Calculated properties

| Compound | Space group | Functional | Result |
|---|---|---|---|
| RhTi2Se4 | C2/m | r²SCAN | unit cell volume 266.8 Å³; number of atoms in the cell 14 |
| GaIr$_{2}$W | P4/mmm | GGA-PBEsol | cell volume 57.07 Å³; number of formula units Z 1 |
| AgCuSb | I4/mmm | MACE-MPA-0 (machine-learned potential) | unit cell volume (Z = 4) 231.5 Å³; volume per atom 19.29 Å³ |
| N$_{3}$OZr$_{4}$ | Cmmm | GGA-PBEsol | cell volume V (Z = 2) 189.0 Å³ |
| MgZnSe2 | P-6m2 | PET-MAD-S 1.6+D3(BJ) (machine-learned potential) | cell volume V (4 atoms) 91.82 Å³ |
| Fe$_{4}$LaNd$_{3}$O$_{12}$ | Pm | r²SCAN+U | unit-cell volume 240.4 Å³; number of atoms in the cell 20 |
| In$_{2}$NiPdZn$_{2}$Zr$_{4}$ | Amm2 | GGA-PBE | unit cell volume 380.5 Å³; number of formula units Z 2; volume per atom 19.02 Å³ |
| potassium cyanate (KOCN) | R3m | r²SCAN | unit-cell volume (hexagonal axes) 237.7 Å³; number of atoms in the cell 12; volume per atom 19.81 Å³ |